{"formula": "Cs2AgBiBr6", "sg": "Fm-3m", "xc": "TM", "volume [Å³ per atom]": 35.4}
{"formula": "La2Pt4Ga3Si", "sg": "P-4m2", "xc": "DFT-r2SCAN", "dip position in the reflection spectrum [nm]": 520, "minimum reflectance of the dip [%]": 44}
{"formula": "Al4B2As5Sb", "sg": "P3m1", "case": "on the lattice of Ga4B2As5Sb", "xc": "DFT-r2SCAN", "calculated band gap [eV]": 0.00}
{"formula": "BaAgBiTe3", "sg": "P21/m", "case": "holes in the valence band", "xc": "HSE06 with spin–orbit coupling", "highest power factor normalised by the relaxation time at 300 K [×10¹⁰ W/(m K² s)]": 8.6, "highest power factor normalised by the relaxation time at 600 K [×10¹⁰ W/(m K² s)]": 12, "highest power factor normalised by the relaxation time at 900 K [×10¹⁰ W/(m K² s)]": 14}